Q: What does a model fitted to full electron-phonon transport (PBEsol, on bands fitted to HSE06's) give for Mg2ZnO3 (Immm, orthorhombic) (carriers: electrons)?
A: The best power factor with electrons, as a mean over directions, by a model fitted to full matrix elements is 4.7 μW/(cm K²).

Q: What does a model fitted to full electron-phonon transport (PBEsol, on bands fitted to HSE06's, with spin-orbit coupling) give for MgCdZn2Te4 (I-42m, tetragonal) (carriers: electrons)?
A: The best power factor with electrons, as a mean over directions, by a model fitted to full matrix elements is 7.3 μW/(cm K²).

Task: estimate the a model fitted to full electron-phonon transport (PBEsol, on bands fitted to HSE06's, with spin-orbit coupling) result for ZnBeTe2 (P-4m2, tetragonal).
Answer: best power factor with electrons, as a mean over directions, by a model fitted to full matrix elements 6.6 μW/(cm K²)